Simulation summary

According to r2SCAN+rVV10, Rb2CdSnTe4 in I-42m has a net magnetic moment of 0.00 μB/formula unit. According to rMS-RPBEl, FeMo$_4$ in I4/m (remark: another spin order may be lower) has a magnetic moment of 2.34 μB per formula unit. At the r2SCAN+rVV10 level, Ni2Sb2Se5 in I4/mmm (remark: the magnetic order is undecided) shows a total magnetic moment per formula unit of 0.00 μB. According to r2SCAN+rVV10, Mn$_4$CsAs$_3$ in P-3m1 has a magnetic moment per formula unit of 0.00 μB. According to r2SCAN meta-GGA, lithium cuprate (Li$_2$CuO$_2$) in C2/c has a total magnetic moment of 0.00 μB per formula unit. At the DFT (PBEsol) level, D019 InNi$_3$ shows a net moment per formula unit of 0.50 μB. According to revTPSS, InPd$_6$Fe in P4/mmm has a total spin moment of 4.47 μB per formula unit. At the r2SCAN meta-GGA level, Ti3W4B8 in Imm2 shows a total magnetic moment of 0.00 μB per formula unit. At the r2SCAN+rVV10 level, HfK$_4$Te$_4$ in P4$_2$/nmc shows a magnetic moment of 0.00 μB per formula unit. At the r2SCAN meta-GGA level, Ni20Al3B6 in Fm-3m shows a total spin moment of 0.00 μB per formula unit. According to r2SCAN+U, Cr$_3$FeCs$_4$O$_8$ in P-4 has a magnetic moment of 4.0 μB/formula unit. According to DFT (PBEsol), Ni$_2$PtIr$_3$ in P3m1 (remark: another spin order may be lower) has a magnetic moment of 1.56 μB/formula unit. At the r2SCAN meta-GGA level, Co$_5$Ag$_3$ in Pmm2 (remark: another spin order may be lower) shows a magnetic moment of 9.37 μB/formula unit. According to r2SCAN meta-GGA, TlGd in P4/mmm has a magnetic moment per formula unit of 0.00 μB. According to r2SCAN meta-GGA, PtCoLa in Imma (remark: another spin order may be lower) has a magnetic moment per formula unit of 1.30 μB. According to r2SCAN meta-GGA, galena (lead sulfide) has a magnetic moment of 0.00 μB per formula unit. At the r2SCAN meta-GGA level, NbFe2 in Fd-3m shows a net magnetic moment of 4.44 μB/formula unit. According to DFT (PBEsol), Fe$_5$ZrSc$_4$ in P4/mmm (remark: another spin order may be lower) has a magnetic moment per formula unit of 2.25 μB. According to r2SCAN+rVV10, NiCoTaTe2 in Pnma has a magnetic moment per formula unit of 0.00 μB. At the HSE06 hybrid DFT level, BeSrAsH in P3m1 shows a total magnetic moment of 0.00 μB per formula unit. At the r2SCAN+U level, V$_2$TaO$_6$ in Amm2 shows a net moment of 3.00 μB/formula unit. At the HSE06 hybrid DFT level, tau-manganese aluminum in P4/mmm (remark: other calculations of this phase find no net moment) shows a magnetic moment per formula unit of 3.64 μB. According to r2SCAN meta-GGA, ScVSi in P4/nmm has a net magnetic moment of 0.58 μB/formula unit. At the r2SCAN meta-GGA level, Mo$_2$Sr$_2$O$_7$ in R3m shows a magnetic moment per formula unit of 2.00 μB. According to r2SCAN+rVV10, BiSn$_2$In in Pmmn has a magnetic moment of 0.00 μB/formula unit. At the LDA (VWN) level, Heusler MnCo$_2$Sb shows a net magnetic moment of 5.86 μB/formula unit. According to HSEsol, MgCs$_2$TeS in Ima2 has a total magnetic moment of 0.00 μB per formula unit. At the r2SCANh level, Mn$_7$Y$_7$CeCaO$_{24}$ in P1 shows a magnetic moment of 28.0 μB per formula unit. At the r2SCAN+rVV10 level, NaWO2N in Pmc21 shows a magnetic moment of 0.00 μB/formula unit. At the r2SCAN+rVV10 level, VTl$_3$Se$_2$S$_2$ in Fmm2 shows a total spin moment of 0.00 μB per formula unit. According to r2SCAN meta-GGA, Fe$_2$KRbO$_4$ in I-4 has a net moment per formula unit of 0.00 μB. At the r2SCAN+rVV10 level, Mn$_5$SbTe$_2$ in I4/mmm (remark: doubtful: it relaxed to a cell whose proportions differ from the given one's by over 8%; another spin order may be lower) shows a magnetic moment of 20.04 μB per formula unit.